First-principles data

Compound, Symmetry, Theory, Result
monoclinic GeO₆SiSn, #3, LDA, unit cell volume 152.4 Å³; number of atoms in the cell 9
rhombohedral BMoO₃, #167, r2SCAN, unit cell volume (hexagonal axes) 300.6 Å³; number of formula units Z 6; volume per atom 10.02 Å³
rhombohedral BaCeO₃, #167, r2SCAN, "unit cell volume (hexagonal axes, Z = 6) 515.1 Å³"
tetragonal Ag₂CaO₄, #88, PBEsol, unit cell volume (28 atoms) 350.1 Å³
rhombohedral BrGeO₃Sb, #160, r2SCAN+rVV10, "unit cell volume (hexagonal axes, Z = 3) 411.5 Å³"
tetragonal AlGa₂Ta, #139, PBEsol, unit cell volume (8 atoms) 122.7 Å³; volume per atom 15.34 Å³
monoclinic GaY₃Zn₂, #12, r2SCAN, unit cell volume 272.3 Å³; number of formula units Z 2; volume per atom 22.70 Å³
rhombohedral Au₄Mo, #166, BEEF-vdW, "unit cell volume (hexagonal axes, Z = 3) 268.6 Å³; volume per atom 17.91 Å³"
cubic H₃LaPd, #221, r2SCAN, unit cell volume 56.55 Å³; number of formula units Z 1; volume per atom 11.31 Å³
orthorhombic CdLi₂Rb₂Se₄Zn, #21, MACE-MPA-0+D3(BJ) (machine-learned potential), unit cell volume 502.5 Å³; number of atoms in the cell 20
orthorhombic CO₂, #70, PBE+D3, unit cell volume 396.8 Å³; number of formula units Z 16
trigonal I₆Li₂Pa, #163, r2SCAN+rVV10, unit cell volume 652.7 Å³; number of atoms in the cell 18